C3H6P2O3 (Pmn2_1, orthorhombic) / r2SCAN+rVV10 / energy above hull 326 meV/atom / cohesive energy 4.25 eV/atom / density 1.71 g/cm³
LaO2ScSe (Cmcm, orthorhombic) / r²SCAN / energy above hull 95 meV/atom / cohesive energy 6.51 eV/atom / density 5.41 g/cm³
NdBi2O4Cl (P4/mmm) / r²SCAN (remark: 4f levels left out) / energy above hull 0.0 meV/atom / density 7.85 g/cm³ / formation energy with spin-orbit coupling -2.076 eV/atom
La3O3(AsO4) (C2/m) / r²SCAN / energy above hull 0.0 meV/atom / cohesive energy 6.27 eV/atom / density 5.44 g/cm³
CsFO2Se (P2_1/m, monoclinic) / r2SCAN+rVV10 / energy above hull 31 meV/atom / cohesive energy 3.71 eV/atom / density 4.00 g/cm³
AlBr6K (P1, triclinic) / r2SCAN+rVV10 / energy above hull 31 meV/atom / cohesive energy 2.84 eV/atom / density 3.38 g/cm³
PaIBr3 (C2/m) / r2SCAN+rVV10 / energy above hull 62 meV/atom / cohesive energy 4.04 eV/atom / density 5.18 g/cm³ / formation energy with spin-orbit coupling -1.477 eV/atom
BaF5Ni (P2_12_12_1, orthorhombic) / r2SCAN+U / energy above hull 0.0 meV/atom / density 5.10 g/cm³
Br6GaTlU (P-31c, trigonal) / r2SCAN+U / energy above hull 107 meV/atom / density 4.71 g/cm³
AlGaIr2Mn2Ti2 (C222, orthorhombic) / r²SCAN / energy above hull 13 meV/atom / cohesive energy 5.25 eV/atom / density 9.89 g/cm³ / formation energy with spin-orbit coupling -0.684 eV/atom
B3Na3O9Y2 (Amm2, orthorhombic) / r²SCAN / energy above hull 12 meV/atom / cohesive energy 6.15 eV/atom / density 3.74 g/cm³
C6H2CdN2O4 (P2_1/c, monoclinic) / r2SCAN+rVV10 / energy above hull 225 meV/atom / cohesive energy 5.41 eV/atom / density 2.88 g/cm³
CuHgO4Ra2 (P4/mmm, tetragonal) / r²SCAN (remark: One compound that might be among its lowest competing phases, Ra8Cu4Hg4O17 (structure by analogy, space group C2/m, with 33 atoms in its primitive cell), went uncalculated, so the energy above the hull may be too low) / energy above hull 0.0 meV/atom
Br7K3Ti (Cm, monoclinic) / r2SCAN+rVV10 / energy above hull 79 meV/atom / cohesive energy 3.29 eV/atom / density 3.35 g/cm³
HfNiO6Sr2 (Fm-3m, cubic) / r2SCAN+U / energy above hull 64 meV/atom / density 7.06 g/cm³ / formation energy with spin-orbit coupling -2.742 eV/atom
AgCeCl6Na (P-31c, trigonal) / r2SCAN+rVV10 / energy above hull 9 meV/atom / cohesive energy 3.73 eV/atom / density 3.37 g/cm³